## AlCa (space group Cmcm)
r2SCAN meta-GGA results
Ca-site Vzz: -1.53 ×10²¹ V/m²
Ca-site field-gradient asymmetry parameter: 0.31
unsigned quadrupole coupling constant (QCC) of Ca: 1.51 MHz
Ca NQR frequency ν_NQR (highest line): 0.319 MHz

## Mo₂FeRbO₈ (space group P-3)
r²SCAN+U results
Rb-site Vzz: -3.08 ×10²¹ V/m²
Rb-site field-gradient asymmetry parameter: 0.00
unsigned quadrupole coupling constant (QCC) of Rb: 9.94 MHz
Rb NQR frequency ν_NQR (highest line): 4.97 MHz
Fe-site Vzz: -0.55 ×10²¹ V/m²
Fe-site field-gradient asymmetry parameter: 0.01

## HgPb₆Cl₁₂ (space group R-3)
r²SCAN+rVV10 results
Pb-site Vzz: 7.34 ×10²¹ V/m²
Pb-site field-gradient asymmetry parameter: 0.96

## Yb₂BaI₆ (space group P-31m)
r²SCAN+rVV10 results
Ba-site Vzz: 0.25 ×10²¹ V/m²
Ba-site field-gradient asymmetry parameter: 0.00
unsigned quadrupole coupling constant (QCC) of Ba: 1.44 MHz
Ba NQR frequency ν_NQR (highest line): 0.718 MHz
Yb-site Vzz: -0.67 ×10²¹ V/m²
Yb-site field-gradient asymmetry parameter: 0.00

## GaPt₄Sb (space group P4/mmm)
r2SCAN meta-GGA results
Ga-site Vzz: -2.85 ×10²¹ V/m²
Ga-site field-gradient asymmetry parameter: 0.00
unsigned quadrupole coupling constant (QCC) of Ga: 11.8 MHz
Ga NQR frequency ν_NQR (highest line): 5.89 MHz
Sb-site Vzz: -6.73 ×10²¹ V/m²
Sb-site field-gradient asymmetry parameter: 0.00

## V₂TaS₆ (space group P-1)
r²SCAN+rVV10 results
Ta-site Vzz: -9.71 ×10²¹ V/m²
Ta-site field-gradient asymmetry parameter: 0.16
unsigned quadrupole coupling constant (QCC) of Ta: 744 MHz
Ta NQR frequency ν_NQR (highest line): 159 MHz

## ScK₂Te₃O₁₂ (space group R-3m)
r2SCAN meta-GGA results
K-site Vzz: -0.09 ×10²¹ V/m²
K-site field-gradient asymmetry parameter: 0.00
unsigned quadrupole coupling constant (QCC) of K: 0.133 MHz
K NQR frequency ν_NQR (highest line): 0.067 MHz
Sc-site Vzz: -0.20 ×10²¹ V/m²
Sc-site field-gradient asymmetry parameter: 0.00

## SrNiGa (space group C2/m)
r2SCAN meta-GGA results
Sr-site Vzz: 4.25 ×10²¹ V/m²
Sr-site field-gradient asymmetry parameter: 0.51
unsigned quadrupole coupling constant (QCC) of Sr: 31.4 MHz
Sr NQR frequency ν_NQR (highest line): 5.11 MHz
Ni-site Vzz: -0.85 ×10²¹ V/m²
Ni-site field-gradient asymmetry parameter: 0.28

## La3Rh2Al9 (space group Immm)
r2SCAN meta-GGA results
Rh-site Vzz: -3.37 ×10²¹ V/m²
Rh-site field-gradient asymmetry parameter: 0.89

## Au₃Lu₃Sb₄ (space group I-43d)
r2SCAN meta-GGA results
Lu-site Vzz: 5.18 ×10²¹ V/m²
Lu-site field-gradient asymmetry parameter: 0.00
unsigned quadrupole coupling constant (QCC) of Lu: 437 MHz
Lu NQR frequency ν_NQR (highest line): 93.7 MHz
Sb-site Vzz: -22.7 ×10²¹ V/m²
Sb-site field-gradient asymmetry parameter: 0.00

## Zr3Pt (space group Pm-3n)
r2SCAN meta-GGA results
Zr-site Vzz: 15.1 ×10²¹ V/m²
Zr-site field-gradient asymmetry parameter: 0.00
unsigned quadrupole coupling constant (QCC) of Zr: 64.2 MHz
Zr NQR frequency ν_NQR (highest line): 19.3 MHz
Pt-site Vzz: 0.00 ×10²¹ V/m²

## Ga₇Hf (space group Fm-3m)
r2SCAN meta-GGA results
Hf-site Vzz: 0.00 ×10²¹ V/m²

## ZnFeZr₂ (space group P4/mmm)
r2SCAN meta-GGA results
Zr-site Vzz: 4.64 ×10²¹ V/m²
Zr-site field-gradient asymmetry parameter: 0.38
unsigned quadrupole coupling constant (QCC) of Zr: 19.8 MHz
Zr NQR frequency ν_NQR (highest line): 5.77 MHz
Fe-site Vzz: -0.22 ×10²¹ V/m²
Fe-site field-gradient asymmetry parameter: 0.00

## NpTl₃Cs₂O₆ (space group C2/m)
r2SCAN meta-GGA results
Cs-site Vzz: 9.46 ×10²¹ V/m²
Cs-site field-gradient asymmetry parameter: 0.11
unsigned quadrupole coupling constant (QCC) of Cs: 0.785 MHz
Cs NQR frequency ν_NQR (highest line): 0.168 MHz
Np-site Vzz: -35.2 ×10²¹ V/m²
Np-site field-gradient asymmetry parameter: 0.23

## C₉H₉NO₅S (space group P-1)
r²SCAN+rVV10 results
N-site Vzz: 2.55 ×10²¹ V/m²
N-site field-gradient asymmetry parameter: 0.45
unsigned quadrupole coupling constant (QCC) of N: 1.26 MHz
N NQR frequency ν_NQR (highest line): 1.09 MHz
S-site Vzz: 7.77 ×10²¹ V/m²
S-site field-gradient asymmetry parameter: 0.03

## NiRb₂I₅ (space group I4mm)
r²SCAN+U+rVV10 results
Rb-site Vzz: 0.30 ×10²¹ V/m²
Rb-site field-gradient asymmetry parameter: 0.65
unsigned quadrupole coupling constant (QCC) of Rb: 0.971 MHz
Rb NQR frequency ν_NQR (highest line): 0.519 MHz
Ni-site Vzz: 7.51 ×10²¹ V/m²
Ni-site field-gradient asymmetry parameter: 0.00